DFT results

| formula | case | method | surface electron affinity χ at the G_0W_0 level [eV] | ionisation energy of the most stable surface (G₀W₀) [eV] |
|---|---|---|---|---|
| sinoite (N2OSi2) | (110) face | G0W0@r²SCAN, with the vacuum from r²SCAN | 1.09 | 8.74 |